Simulation summary

orthorhombic ZnRuMg2 (space group Imm2) | r2SCAN | average Bader charge of Mg 1.54 e | average Bader charge of Ru -2.26 e | average Bader charge of Zn -0.82 e
In7GaP8 (space group F-43m) | r2SCAN and r2SCAN+rVV10 (remark: signs depend on the cell's orientation) | purely electronic Pockels coefficient r41 2.92 pm/V
SiGe (space group F-43m), O migration by the interstitial mechanism, ordered zinc-blende, charge 0 | r2SCAN (remark: The final single points moved r2SCAN's barrier by -0.16 eV, so it depends on the k-points, or on which electronic state a run finds) | migration barrier for 3D percolation 2.07 eV
tetragonal Pt8Ni (space group I4/mmm) | r2SCAN | DOS at E_F 1.03 per eV per atom
La2AuAs2O (space group C2/m) | r2SCAN with spin–orbit coupling (remark: The undoped crystal's own electrons and holes change the coefficient by 10 μV/K or more up to 10¹⁹ per cm³ at 300 K, up to 10²⁰ at 600 K and up to 10²⁰ at 900 K, and the second set's often at heavier doping and lower temperature too. Those values, of which some even have their sign reversed, hang on the gap, and on giving electrons and holes the same relaxation time. r2SCAN usually makes a gap too narrow. HSE06 gives these bands a gap of 0.27 eV) | undoped σ/τ along the least conducting axis at 300 K 0.074 ×10¹⁸ per Ω m s | undoped σ/τ along the least conducting axis at 600 K 0.65 ×10¹⁸ per Ω m s | undoped σ/τ along the least conducting axis at 900 K 1.6 ×10¹⁸ per Ω m s
orthorhombic ordered In0.8Al0.2P0.2As0.8 (space group Imm2), +3% uniaxial strain parallel to [100] | r2SCAN (remark: without LO-TO splitting) | highest-frequency Γ mode without LO–TO splitting 343 cm-1
inverse spinel In2NiS4 (space group Imma), temperature: 300 K | r2SCAN | single-grain lattice thermal conductivity κ_l (a axis, 100 nm grain) 3.0 W/(m·K) | κ_L along b in a single 100 nm grain 3.4 W/(m·K) | lattice thermal conductivity κ_L of an individual 100 nm crystallite along the c axis 3.1 W/(m·K)
Rb2SnAs2Se6 (space group P-3) | vdW-DF3-opt2 | calculated energy band gap 0.62 eV
cubic InCu4Er (space group F-43m) | WC | calculated energy band gap 0.00 eV
BaMgB2O5 (space group C2), +1% biaxial strain in the (100) plane, other dimensions held | r2SCAN | minimum optical phonon frequency ω_min at the Γ point (imaginary modes negative) 104.2 cm-1
orthorhombic InScS3 (space group Cmc21), substitutional Zr on the Sc site | r2SCAN+rVV10 with HSE06 band edges | transition level ε(+1/0) measured from the VBM 1.96 eV | transition level ε(+1/0) measured down from the CBM 0.71 eV | transition level ε(0/-1) measured from the VBM 2.03 eV | transition level ε(0/-1) measured down from the CBM 0.65 eV
cubic InIrFeZr (space group F-43m) | PBEsol | mean density of states in a window of roughly ±0.2 eV centred on E_F 0.256 states/eV per atom | ⟨v_F⟩ 2.394 10⁵ m/s | shear modulus (VRH average) 91.37 GPa | Young's modulus E in the Hill approximation 237.4 GPa | C11 293.1 GPa | C12 148.4 GPa